Simulation summary

crystal & symmetry & functional & result \\
\hline
SrAg₂Al & No. 166 & DFT-r2SCAN & conventional cell volume (hexagonal axes) 296.2 Å³; number of atoms in the cell 12 \\
Ca₃ZnAl₃Ge₂ & No. 189 & PET-OMat-S (machine-learned potential) & unit cell volume 190.3 Å³; number of atoms in the cell 9 \\
TiV₂MoN₂ & No. 44 & PET-OMAD-S (machine-learned potential) & conventional cell volume 133.5 Å³; number of formula units Z 2 \\
diniobium pentoxide & No. 25 & DFT-PBEsol & unit cell volume (14 atoms) 172.5 Å³; volume per atom 12.32 Å³ \\
cubic zirconium(IV) carbide & - & BLYP & cell volume (Z = 4) 108.2 Å³ \\
HeLaOBr & P4/nmm & r2SCAN+rVV10 & volume of the unit cell 189.8 Å³; number of formula units Z 2; volume per atom 23.72 Å³ \\
Ge₁₁Si & No. 8 & GFN1-xTB (tight binding) & unit cell volume (24 atoms) 580.0 Å³ \\
Sr₂SnPbO₆ & No. 12 & MACE-MPA-0 (machine-learned potential) & volume of the conventional unit cell (Z = 2) 291.8 Å³ \\
A15 Ta₃Au & No. 223 & DFT-HSE06 & cell volume (Z = 2) 141.7 Å³ \\
TlCuScBr₆ & No. 5 & r2SCAN+U+rVV10 & volume of the conventional unit cell 556.6 Å³; number of formula units Z 2 \\
zinc monoselenide & - & revPBE+D3 & unit cell volume (8 atoms) 178.2 Å³ \\
KMn2F6 & Fm-3m & r2SCAN+U & unit cell volume 519.8 Å³; number of atoms in the cell 36 \\
MgY2In & Immm & DFT-PBEsol & cell volume V (8 atoms) 204.7 Å³; volume per atom 25.59 Å³ \\
Ti5VPd3 & Fmm2 & DFT-r2SCAN & unit cell volume (36 atoms) 561.4 Å³ \\
TaNb₂Ru & No. 216 & r2SCAN+rVV10 & unit cell volume 263.5 Å³; number of atoms in the cell 16 \\
Mn₂VO₆ & No. 136 & r2SCAN+U & unit-cell volume 171.0 Å³; number of atoms in the cell 18; volume per atom 9.500 Å³ \\